Simulation summary

Calculations on Rb8Fe2O7 (P2_1/c) with r2SCAN+U yield an elastic constant (C44) of 14.3 GPa, an elastic constant (C55) of 13.7 GPa, an elastic constant (C66) of 15.6 GPa, an elastic constant (C15) of 2.8 GPa, an elastic constant (C25) of -0.5 GPa and an elastic constant (C35) of 1.2 GPa.
With DFT-HSE06, we obtain for Sn on Si's site next to interstitial Fe in diamond cubic Si (Fd-3m) a binding energy (positive if they attract) (Fermi level at the valence band's top) of 0.08 eV, a binding energy (positive if they attract) (Fermi level at mid-gap) of 0.08 eV, a binding energy (positive if they attract) (Fermi level at the conduction band's bottom) of -0.05 eV and a binding energy (positive if they attract) (between neutral defects) of -0.05 eV.